We ran DFT-r2SCAN on double perovskite strontium aluminum tantalate and found that its volume of the unit cell is 472.0 Å³ and its number of formula units Z is 4.
We ran DFT-PBEsol on Zn₂SSe [R3m] and found that its volume of the unit cell (hexagonal axes, 12 atoms) is 248.6 Å³.
We ran SevenNet-0 (machine-learned potential) on VSi₃ [Pm3̄n] and found that its unit cell volume is 107.7 Å³, its number of formula units Z is 2 and its volume per atom is 13.46 Å³.
We ran WC on YMgAl₄ [F4̄3m] and found that its unit cell volume is 463.2 Å³ and its number of atoms in the cell is 24.
When KW₃Te₃ [Pnma] is calculated with r2SCAN+rVV10, the cell volume V (28 atoms) is 784.3 Å³ and the volume per atom is 28.01 Å³.
When MoRuIrO₆ [P3̄m1] is calculated with DFT-r2SCAN, the unit cell volume is 175.4 Å³, the number of formula units Z is 2 and the volume per atom is 9.744 Å³.
When RuS₃Cl₈ [P1̄] is calculated with r2SCAN+rVV10, the cell volume V is 584.2 Å³ and the number of atoms in the cell is 24.
When InBN2 [R3m] is calculated with PET-OMat-S (machine-learned potential), the unit cell volume (hexagonal axes) is 129.1 Å³, the number of formula units Z is 3 and the volume per atom is 10.76 Å³.
We ran DFT-PBEsol on Li5AgCl6 [P-3m1] and found that its unit cell volume is 203.6 Å³ and its number of atoms in the cell is 12.
We ran HSE12s on NiCdGa [Amm2] and found that its volume of the unit cell is 204.4 Å³, its number of formula units Z is 4 and its volume per atom is 17.03 Å³.
When PbSi₇C₈ [P3m1] is calculated with DFT-PBE, the unit-cell volume is 182.3 Å³, the number of formula units Z is 1 and the volume per atom is 11.39 Å³.
When GdHg5 [P-62m] is calculated with DFT-r2SCAN, the unit-cell volume (6 atoms) is 144.4 Å³.
When L12 NbIr₃ is calculated with AM05, the cell volume V is 58.44 Å³ and the number of atoms in the cell is 4.
We ran DFT-r2SCAN on ScGaAl₂N₄ [P4̄2m] and found that its volume of the unit cell is 93.68 Å³ and its number of formula units Z is 1.
We ran MACE-MPA-0+D3(BJ) (machine-learned potential) on LuS₂ [C2/m] and found that its unit cell volume (Z = 4) is 253.6 Å³ and its volume per atom is 21.13 Å³.
We ran DFT-r2SCAN on Tl₂Bi₂TeSe₃ [R3m] and found that its unit cell volume (hexagonal axes) is 756.5 Å³, its number of formula units Z is 3 and its volume per atom is 31.52 Å³.